{"compound": "CoRb₂F₄", "space_group": "I4/mmm", "method": "HSE06", "largest spin moment on one atom [μB]": 2.776}
{"compound": "ilmenite NiTiO3", "space_group": "R-3", "system": "+2% uniaxial strain along [0001]", "method": "vdW-DF2", "largest spin moment on one atom [μB]": 1.538, "experiment": "unstrained NiTiO3 (trigonal, R-3): ordered moment 2.2 μB (for Ni, 4.2 K)"}